Computed values

SrAl$_2$Se$_4$ (I422)
functional: DFT (r2SCAN)
unit cell volume (Z = 2): 378.7 Å³

Li$_3$P$_7$ (P2$_1$2$_1$2$_1$)
functional: DFT (r2SCAN)
unit cell volume: 789.6 Å³
number of atoms in the cell: 40

HoAlB$_4$ (P6/mmm)
functional: DFT (r2SCAN)
unit cell volume (Z = 1): 59.88 Å³

BaScSb (P4/nmm)
functional: vdW-DF3-opt1
unit cell volume (Z = 2): 190.1 Å³

Gd$_4$OsBr$_4$ (C2/c)
functional: r2SCAN+rVV10
unit cell volume: 1045 Å³
number of atoms in the cell: 36

B2 RhGa (Pm$\bar{3}$m)
functional: r2SCAN+SOC
unit cell volume (Z = 1): 27.15 Å³

In$_3$Ga (Pm$\bar{3}$m)
functional: DFT (PBEsol)
unit cell volume: 94.42 Å³
number of formula units Z: 1

Rb$_2$Se$_3$ (Cmc2$_1$)
functional: DFT (PBE)
unit cell volume: 707.5 Å³
number of formula units Z: 4